First-principles data

Compound	Symmetry	Functional	Result	experimental value
BiO5PPb	P-1, no. 2	r2SCAN shifted to the HSE06 gap	589 nm refractive index for polarization 33° off the c-axis 2.02; n (λ = 589 nm, E at 29° to b) 2.06; n(589 nm) at 38° from the a axis 2.08	-
Fr2KAt3	P-3m1	r2SCAN shifted to the HSE06 gap + spin-orbit coupling	refractive index at 589 nm (E ⊥ c) 1.92; real part of the refractive index for E ∥ c at 589 nm 1.94	-
Al4O11Y4	Pm, no. 6	r2SCAN shifted to the HSE06 gap	RI at 589 nm (along b) 2.12; 589 nm refractive index for polarization 40° off the c-axis 2.19; n(589 nm) at 40° from the a axis 2.31	-
BaNi2O8P2	R-3, no. 148	r2SCAN+U shifted to the HSE06 gap	refractive index at 589 nm (E ⊥ c) 1.76; real part of the refractive index for E ∥ c at 589 nm 1.75	-
CuGa2AsS2	I-4m2	r2SCAN shifted to the HSE06 gap	refractive index at 589 nm (E ⊥ c) 3.01; real part of the refractive index for E ∥ c at 589 nm 3.12	-
C30H24N10O2	P-1, no. 2	r2SCAN+rVV10 shifted to the HSE06 gap	n(589 nm) at 22° from the a axis 1.61; 589 nm refractive index for polarization 42° off the c-axis 1.99; n (λ = 589 nm, E at 51° to b) 2.08	-
CaI4In2	C2/m, no. 12	r2SCAN+rVV10 shifted to the HSE06 gap	n(589 nm) at 5° from the a axis 2.44; RI at 589 nm (along b) 2.44; principal refractive index at 589 nm (axis nearly normal to the ab plane) 2.73	-
Br2C2F4	P21/c, no. 14	r2SCAN+rVV10 shifted to the HSE06 gap	589 nm refractive index for polarization 11° off the c-axis 1.54; RI at 589 nm (along b) 1.58; n(589 nm) at 34° from the a axis 1.76	-
O7P2Sc	P21, no. 4	r2SCAN shifted to the HSE06 gap	n(589 nm) at 8° from the a axis 1.51; RI at 589 nm (along b) 1.28; principal refractive index at 589 nm (axis nearly normal to the ab plane) 1.39	-
C38H34N6	P-1, no. 2	r2SCAN+rVV10 shifted to the HSE06 gap	n(589 nm) at 24° from the a axis 1.75; n (λ = 589 nm, E at 23° to b) 2.09; 589 nm refractive index for polarization 39° off the c-axis 4.75	-
As4SiTe7	P-3m1, no. 164	r2SCAN+rVV10 shifted to the HSE06 gap	refractive index at 589 nm (E ⊥ c) 4.57; real part of the refractive index for E ∥ c at 589 nm 5.59	-
Ca2LaPaO6	R3	r2SCAN shifted to the HSE06 gap	refractive index at 589 nm (E ⊥ c) 1.94; real part of the refractive index for E ∥ c at 589 nm 1.92	-
CuGaSeTe	I212121, no. 24	r2SCAN+rVV10 shifted to the HSE06 gap	refractive index at 589 nm for light polarized along a 3.58; RI at 589 nm (along b) 3.56; real part of the refractive index for E ∥ c at 589 nm 3.54	-
Co3K2S4	Fmmm, no. 69	r2SCAN shifted to the HSE06 gap	refractive index at 589 nm for light polarized along a 2.96; RI at 589 nm (along b) 2.94; real part of the refractive index for E ∥ c at 589 nm 2.43	-
Gd2FeSbO7	Imma	r2SCAN+U shifted to the HSE06 gap	refractive index at 589 nm for light polarized along a 2.15; RI at 589 nm (along b) 2.08; real part of the refractive index for E ∥ c at 589 nm 2.10	-
Ca4Sb3	Pbam, no. 55	r2SCAN+rVV10 shifted to the HSE06 gap	refractive index at 589 nm for light polarized along a 4.13; RI at 589 nm (along b) 4.43; real part of the refractive index for E ∥ c at 589 nm 4.37	-
SrYAuS3	Cmcm	r2SCAN shifted to the HSE06 gap	refractive index at 589 nm for light polarized along a 2.72; RI at 589 nm (along b) 2.67; real part of the refractive index for E ∥ c at 589 nm 2.74	-
Br7Fe2Rb2	P1, no. 1	r2SCAN+U+rVV10 shifted to the HSE06 gap	n (λ = 589 nm, E at 56° to b) 1.93; n (λ = 589 nm, E at 35° to b) 1.95; n(589 nm) at 40° from the a axis 2.10	-
magnesium metaphosphate (MgP2O6)	C2/c, no. 15	r2SCAN shifted to the HSE06 gap	589 nm refractive index for polarization 6° off the c-axis 1.59; refractive index at 589 nm nearly parallel to a* 1.61; RI at 589 nm (along b) 1.61	MgP2O6 (amorphous): refractive index 1.4974 (at 546.06 nm, melt-quenched glass)
C12H12N4S2	P21/c, no. 14	r2SCAN+rVV10 shifted to the HSE06 gap	refractive index at 589 nm nearly parallel to a* 1.62; RI at 589 nm (along b) 1.95; 589 nm refractive index for polarization 9° off the c-axis 2.07	-
Np2Pa2S7	Cm, no. 8	r2SCAN shifted to the HSE06 gap	RI at 589 nm (along b) 2.48; n(589 nm) at 45° from the a axis 2.62; 589 nm refractive index for polarization 15° off the c-axis 3.09	-
CsHg2I6U	R-3, no. 148	r2SCAN+U shifted to the HSE06 gap	refractive index at 589 nm (E ⊥ c) 1.79; real part of the refractive index for E ∥ c at 589 nm 1.69	-
ClI7Nb3	P3m1, no. 156	r2SCAN+rVV10 shifted to the HSE06 gap	refractive index at 589 nm (E ⊥ c) 3.20; real part of the refractive index for E ∥ c at 589 nm 2.78	-
Br4Na6O	R-3c, no. 167	r2SCAN shifted to the HSE06 gap	refractive index at 589 nm (E ⊥ c) 1.69; real part of the refractive index for E ∥ c at 589 nm 1.68	-